Ge5Si3 (space group Cm, monoclinic) by PET-MAD-S 1.6 (machine-learned potential) => conventional cell volume 348.1 Å³, number of atoms in the cell 16
Heusler ScPd2Sn by PBEsol => conventional cell volume 273.7 Å³, number of atoms in the cell 16
Hf2IrPtCu2Al2 (space group P-4m2, tetragonal) by PBEsol => conventional cell volume 121.8 Å³, number of formula units Z 1, volume per atom 15.22 Å³
NbO (space group R-3m) by rev-vdW-DF2 => conventional cell volume (hexagonal axes, Z = 3) 65.33 Å³, volume per atom 10.89 Å³
Zn2SeTe (space group P3m1) by PBE => conventional cell volume 106.2 Å³, number of formula units Z 1
PoS2 (space group P-1, triclinic) by PET-MAD-S 1.6+D3(BJ) (machine-learned potential) => conventional cell volume 80.55 Å³, number of formula units Z 1, volume per atom 26.85 Å³
Nd3MnBi5 (space group P6_3/mcm, hexagonal) by r²SCAN+rVV10 => conventional cell volume 516.1 Å³, number of formula units Z 2
Zr3AgN (space group Pm-3m, cubic) by r²SCAN => conventional cell volume (Z = 1) 89.05 Å³, volume per atom 17.81 Å³
GeSO (space group Cm) by r²SCAN+rVV10 => conventional cell volume (24 atoms) 372.0 Å³
Mn2RhIr9 (space group P4/mmm, tetragonal) by r²SCAN => conventional cell volume (12 atoms) 167.6 Å³
ScZr3Ru4 (space group Im-3m, cubic) by r²SCAN => conventional cell volume 273.4 Å³, number of atoms in the cell 16
Sr4Ni3PdSe8 (space group C2/m, monoclinic) by SevenNet-0 (machine-learned potential) (remark: doubtful: it relaxed to a cell whose proportions differ from the given one's by over 8%) => conventional cell volume (32 atoms) 822.0 Å³
Na2FeGeS4 (space group I-42m, tetragonal) by r²SCAN => conventional cell volume 324.2 Å³, number of formula units Z 2, volume per atom 20.26 Å³
strontium aluminum niobate (space group P4/mmm, tetragonal) by SevenNet-l3i5 (machine-learned potential) => conventional cell volume 125.0 Å³, number of atoms in the cell 10
LaAu2SbAs (space group P4/nmm) by HSE12s => conventional cell volume 235.4 Å³, number of atoms in the cell 10
RbNaS (space group P4/nmm, tetragonal) by AM05 => conventional cell volume (Z = 2) 168.1 Å³
Ti2CuAl (space group P4/mmm, tetragonal) by PBEsol => conventional cell volume 58.57 Å³, number of formula units Z 1
AgZn2AlO4 (space group I-42m, tetragonal) by LDA => conventional cell volume 187.2 Å³, number of formula units Z 2
CsPt2Ge2 (space group I4/mmm, tetragonal) by r²SCAN+rVV10 => conventional cell volume 244.4 Å³, number of formula units Z 2, volume per atom 24.44 Å³
TiSn2S2Te2Se2 (space group C2/m) by rev-vdW-DF2 => conventional cell volume 468.7 Å³, number of formula units Z 2, volume per atom 26.04 Å³
PbZnSeTe (space group R3m, rhombohedral) by r²SCAN => conventional cell volume (hexagonal axes) 803.3 Å³, number of formula units Z 6
Pt3Co5Si8 (space group Cm, monoclinic) by PBE => conventional cell volume 419.4 Å³, number of atoms in the cell 32
Hf2TiN3 (space group I4/mmm, tetragonal) by PET-OMat-S (machine-learned potential) => conventional cell volume 133.5 Å³, number of formula units Z 2, volume per atom 11.13 Å³
Cr2Sn2S5 (space group Pbcm, orthorhombic) by r²SCAN+rVV10 => conventional cell volume 770.8 Å³, number of atoms in the cell 36